First-principles data

TlAgRe2O8 [C2/m, no. 12] was studied in r2SCAN+rVV10 shifted to the HSE06 gap, where its static index of refraction (electronic only) equals 2.06, its ion-clamped dielectric constant equals 4.24, its n(589 nm) equals 2.12, its long-wavelength refractive-index anisotropy equals 0.063, its optical birefringence at 589 nm equals 0.078 and its Abbe number Vd equals 25.
Within a learned potential, on a structure that the potential relaxed and DFT didn't, Zn4SbAsI2 [I-42m, no. 121] is found to have an equilibrium volume V0 from ML force field relaxation only (no DFT relaxation) of 28.53 Å3/atom, a MLIP formation energy (MLIP-relaxed structure, no DFT relaxation) of -0.346 eV per atom and a ML-potential decomposition energy (negative if stable, structure relaxed by the potential and not by DFT) of 33 meV/atom.